Computed values

crystal, symmetry, theory, remark, result
YRu2GeSi, Fmm2, SevenNet-l3i5 (machine-learned potential), -, unit cell volume 347.8 Å³; number of formula units Z 4
Cd4BeS5, R3m, PET-MAD-S 1.6 (machine-learned potential), -, unit cell volume (hexagonal axes) 693.2 Å³; number of atoms in the cell 30
Pb3SSeTe, C2/m, HSE, -, unit cell volume 722.0 Å³; number of atoms in the cell 24
Al4SnSb2Se, I-42m, GGA-PBEsol, -, unit cell volume (Z = 2) 448.1 Å³
Th7Ni3, P63mc, GGA-PBE, -, unit cell volume 522.2 Å³; number of atoms in the cell 20; volume per atom 26.11 Å³
rock-salt ScN, Fm-3m, AM05, -, unit cell volume (Z = 4) 89.47 Å³
KBa2CuO4, I4/mmm, r²SCAN, -, unit cell volume (16 atoms) 269.9 Å³
ErPt2Si, Pnma, r²SCAN, -, unit cell volume 273.6 Å³; number of formula units Z 4
Li4Hf2ZnIn5, I4/mmm, HISS, -, unit cell volume 448.2 Å³; number of atoms in the cell 24
CsCuCdS2, Cmme, GGA-PBEsol, -, unit cell volume 519.9 Å³; number of formula units Z 4
Ti8O13, R-3, r²SCAN, -, unit cell volume (hexagonal axes) 721.3 Å³; number of atoms in the cell 63
CaPbSeO6, P312, r²SCAN+rVV10, -, unit cell volume 117.1 Å³; number of formula units Z 1
La2TiCoS6, Fm-3m, SevenNet-l3i5 (machine-learned potential), -, unit cell volume 790.8 Å³; number of atoms in the cell 40; volume per atom 19.77 Å³
Ga2TaN2, P63/mmc, r²SCAN+rVV10, -, unit cell volume 144.6 Å³; number of atoms in the cell 10
CaSc2Pt3, P4/mmm, MACE-MPA-0 (machine-learned potential), -, unit cell volume 114.9 Å³; number of formula units Z 1
MgSe, P63/mmc, HSEsol, -, unit cell volume 96.52 Å³; number of formula units Z 2
Hg3ZnTe4, R3m, vdW-DF3-opt2, -, unit cell volume (hexagonal axes) 816.8 Å³; number of formula units Z 3
Ba2CoNiSb2, P-6m2, GAM, doubtful, unit cell volume 180.5 Å³; number of atoms in the cell 6
BiI3-type DyI3, -, rev-vdW-DF2, -, unit cell volume (hexagonal axes) 998.4 Å³; number of formula units Z 6
Au2Te2Se, C2/m, AM05, -, unit cell volume 229.8 Å³; number of formula units Z 2
InGa4P3NSb, Cm, r²SCAN, -, unit cell volume (Z = 2) 410.0 Å³
LaYTe6, Amm2, LDA, -, unit cell volume (Z = 2) 480.2 Å³
CaMgZn2In, I-4m2, HSE03, -, unit cell volume 228.3 Å³; number of atoms in the cell 10
MoPt3, Pmmn, optPBE-vdW, -, unit cell volume (8 atoms) 125.6 Å³